First-principles data

Q: What does r2SCAN give for Cr2Ga3 [P4/m]?
A: The cell volume is 148.4 Å³ and the number of atoms in the cell is 10.

Task: estimate the r2SCAN result for rocksalt-derived Mg₂NbN₃ [C2/m, no. 12].
Answer: cell volume 249.8 Å³ and number of formula units Z 4

Q: What does r2SCAN+SOC give for N3 Sc1 Zr2 [P3̄m1, no. 164]?
A: The cell volume is 70.96 Å³, the number of atoms in the cell is 6 and the volume per atom is 11.83 Å³.

Task: estimate the r2SCAN result for Mg5SnTe3 [R3m].
Answer: cell volume (hexagonal axes) 851.6 Å³, number of formula units Z 3 and volume per atom 31.54 Å³

Task: estimate the PBE result for Hg1 S2 Zn1 [P3m1, no. 156].
Answer: cell volume 93.76 Å³, number of formula units Z 1 and volume per atom 23.44 Å³

Task: estimate the PBEsol result for Al1 Cu1 Zr1 [P6₃/mmc, no. 194].
Answer: cell volume (Z = 2) 98.79 Å³

Task: estimate the PBEsol result for Ag2 Na4 P1 Sb1 [Amm2, no. 38].
Answer: cell volume 375.2 Å³ and number of formula units Z 2

Task: estimate the r2SCAN result for Bi1 Nb8 Rh23 [P4/mmm, no. 123].
Answer: cell volume (Z = 1) 472.3 Å³

Q: What does rev-vdW-DF2 give for Ag1 P2 Se6 V1 [C2, no. 5]?
A: The cell volume (Z = 2) is 464.5 Å³.

Q: What does PBE give for Bi2 Hg1 K4 [R3̄m, no. 166]?
A: The cell volume (hexagonal axes) is 1014 Å³, the number of formula units Z is 3 and the volume per atom is 48.28 Å³.

Q: What does r2SCAN give for Ir1 La1 Pb2 [Cmcm, no. 63]?
A: The cell volume (Z = 4) is 433.8 Å³.

Q: What does PBEsol give for NaAuBaTeSe [P2]?
A: The cell volume (Z = 2) is 317.3 Å³.

Q: What does PBEsol give for As4 Ga2 In3 P1 [Cm, no. 8]?
A: The cell volume is 506.0 Å³, the number of formula units Z is 2 and the volume per atom is 25.30 Å³.

Q: What does vdW-DF2 give for F3 Ni1 [R3̄, no. 148]?
A: The cell volume (hexagonal axes) is 272.5 Å³, the number of atoms in the cell is 24 and the volume per atom is 11.35 Å³.

Task: estimate the PBEsol result for antifluorite Li₂Se.
Answer: cell volume (Z = 4) 210.3 Å³

Task: estimate the r2SCAN+rVV10 result for Rb2KHTe [P4/mmm].
Answer: cell volume 163.6 Å³ and number of formula units Z 1

Q: What does r2SCAN+rVV10 give for Bi1 Cs2 Li1 [Cmcm, no. 63]?
A: The cell volume is 713.6 Å³, the number of formula units Z is 4 and the volume per atom is 44.60 Å³.

Q: What does PBEsol give for Ge3 N8 Si2 Sn1 [Pm, no. 6]?
A: The cell volume is 172.2 Å³, the number of formula units Z is 1 and the volume per atom is 12.30 Å³.

Task: estimate the r2SCAN result for Co1 Ge2 Ir1 Si2 [C2/m, no. 12].
Answer: cell volume 178.0 Å³ and number of formula units Z 2

Q: What does PBEsol give for α-quartz SiO2 [P3221]?
A: The cell volume is 116.0 Å³, the number of atoms in the cell is 9 and the volume per atom is 12.89 Å³.

Q: What does r2SCAN give for BaV4O6 [P4/mmm]?
A: The cell volume (11 atoms) is 120.3 Å³ and the volume per atom is 10.94 Å³.

Q: What does PET-OMat-S (machine-learned potential) give for Co2 Lu2 Mg3 Y2 [P2/m, no. 10]?
A: The cell volume is 210.1 Å³ and the number of formula units Z is 1.

Task: estimate the r2SCAN result for F4 V1 [P2₁/c, no. 14].
Answer: cell volume 127.6 Å³ and number of atoms in the cell 10

Task: estimate the GFN1-xTB (tight binding) result for Mo1 S4 Zr1 [R3m, no. 160] (remark: doubtful: it relaxed to a cell whose proportions differ from the given one's by over 8%).
Answer: cell volume (hexagonal axes) 347.9 Å³ and number of formula units Z 3